Formula & experiment & Theory & Calculated electronic band gap [eV] \\
\hline
hawleyite (CdS) & band gap = 2.42 eV (sphalerite, 298 K) & r2SCAN0 & 3.0 \\